{"formula": "Cr2B", "sg": "I4/mcm", "case": "dilute Bi solute", "xc": "DFT-r2SCAN", "heat of solution of Bi [eV]": 5.34, "heat of solution of Bi at saturation [eV]": 5.34, "change of volume by one atom of Bi [Å³]": 13.5}